Computed values

MnB4 [Pnnm] by r2SCAN, harmonic → highest r2SCAN phonon frequency 973 cm^-1, minimum r2SCAN phonon frequency at cell-doubling zone-boundary points (negative if imaginary) 210 cm^-1, r2SCAN ratio of the top to the bottom of the first phonon gap (1 if gapless) 1.16, harmonic vibrational heat capacity per unit volume at 298 K calculated with r2SCAN 3.178 MJ/(m³·K)
K2CuP [#63] by r2SCAN+SOC (remark: The undoped crystal's own electrons and holes change the coefficient by 10 μV/K or more up to 10¹⁸ per cm³ at 900 K, and the second set's often at heavier doping and lower temperature too. Those values hang on the gap, and on giving electrons and holes the same relaxation time. r2SCAN usually makes a gap too narrow. HSE06 gives these bands a gap of 1.88 eV) → ratio of a-axis electrical conductivity to relaxation time at 900 K without doping 0.0016 ×10¹⁸ per Ω m s, relaxation-time-normalized electrical conductivity of the undoped crystal parallel to the b axis at 900 K 0.0017 ×10¹⁸ per Ω m s, σ_cc/τ at zero doping and T = 900 K 0.0069 ×10¹⁸ per Ω m s
K2Ga2O(BO3)2 [#150] by r2SCAN → energy above the convex hull 0.0 meV per atom, cohesive energy per atom 5.38 eV atom⁻¹, volumetric mass density 3.16 g/cc
tetragonal CsReO4 [#141] by r2SCAN → computed E_gap 4.82 eV